Simulation summary

Calculations on tetragonal VAl8 (I4/mmm) with DFT (r2SCAN) yield an energy above hull of 91 meV/atom, a cohesive energy of 3.77 eV/atom, a states at Fermi level of 0.49 per eV per atom, an unenhanced Sommerfeld coefficient of 10.35 mJ/(mol K²) and a density of 3.14 g/cm³.
Calculations on rhombohedral Ca2Ni6BP (R-3m) with DFT (r2SCAN) yield an energy above hull of 69 meV/atom, a cohesive energy of 4.57 eV/atom, a states at Fermi level of 0.60 per eV per atom, an unenhanced Sommerfeld coefficient of 14.1 mJ/(mol K²) and a density of 5.77 g/cm³.
Calculations on monoclinic La8Al2Si (C2/m) with DFT (r2SCAN) yield an energy above hull of 47 meV/atom, a cohesive energy of 4.24 eV/atom, a states at Fermi level of 0.83 per eV per atom, an unenhanced Sommerfeld coefficient of 21.6 mJ/(mol K²) and a density of 5.81 g/cm³.
With DFT (r2SCAN), we obtain for tetragonal Ba2Au4InGe3 (P-4m2) an energy above hull of 14 meV/atom, a cohesive energy of 3.74 eV/atom, a states at Fermi level of 0.42 per eV per atom, an unenhanced Sommerfeld coefficient of 9.9 mJ/(mol K²), a density of 9.84 g/cm³ and a formation energy with spin-orbit coupling of -0.567 eV/atom.
With DFT (r2SCAN), we obtain for tetragonal LaGdOs2P2O2 (P4mm) an energy above hull of 3 meV/atom, a cohesive energy of 6.63 eV/atom, a states at Fermi level of 0.19 per eV per atom, an unenhanced Sommerfeld coefficient of 3.52 mJ/(mol K²), a density of 9.55 g/cm³ and a formation energy with spin-orbit coupling of -2.041 eV/atom.
With DFT (r2SCAN), we obtain for shandite-type Ni3Pb2Se2 (R-3m) an energy above hull of 115 meV/atom, a cohesive energy of 3.79 eV/atom, a states at Fermi level of 0.48 per eV per atom, an unenhanced Sommerfeld coefficient of 7.98 mJ/(mol K²), a density of 9.39 g/cm³ and a formation energy with spin-orbit coupling of -0.238 eV/atom.
Calculations on monoclinic Y6As2P3S (C2/m) with DFT (r2SCAN) yield an energy above hull of 5 meV/atom, a cohesive energy of 5.59 eV/atom, a states at Fermi level of 0.16 per eV per atom, an unenhanced Sommerfeld coefficient of 4.4 mJ/(mol K²) and a density of 4.82 g/cm³.
With DFT (r2SCAN), we obtain for TaRhIrPt (Pmmm) an energy above hull of 26 meV/atom, a cohesive energy of 7.27 eV/atom, a states at Fermi level of 0.61 per eV per atom, an unenhanced Sommerfeld coefficient of 5.72 mJ/(mol K²), a density of 18.68 g/cm³ and a formation energy with spin-orbit coupling of -0.713 eV/atom.
With DFT (r2SCAN), we obtain for orthorhombic Mg5NiAg6 (Immm) an energy above hull of 70 meV/atom, a cohesive energy of 2.65 eV/atom, a states at Fermi level of 0.39 per eV per atom, an unenhanced Sommerfeld coefficient of 11.0 mJ/(mol K²) and a density of 6.67 g/cm³.
Calculations on cubic Mg3Rh2Ga (Fd-3m) with DFT (r2SCAN) yield an energy above hull of 0.0 meV/atom, a cohesive energy of 3.69 eV/atom, a states at Fermi level of 0.34 per eV per atom, an unenhanced Sommerfeld coefficient of 4.80 mJ/(mol K²) and a density of 5.78 g/cm³.
With DFT (r2SCAN), we obtain for tetragonal VRh6Pt (P4/mmm) an energy above hull of 41 meV/atom, a cohesive energy of 5.58 eV/atom, a states at Fermi level of 1.05 per eV per atom, an unenhanced Sommerfeld coefficient of 19.84 mJ/(mol K²), a density of 13 g/cm³ and a formation energy with spin-orbit coupling of -0.213 eV/atom.
With DFT (r2SCAN), we obtain for ScRh6In5 (Cmmm) an energy above hull of 0.0 meV/atom, a cohesive energy of 4.72 eV/atom, a states at Fermi level of 0.36 per eV per atom, an unenhanced Sommerfeld coefficient of 10.3 mJ/(mol K²) and a density of 10.43 g/cm³.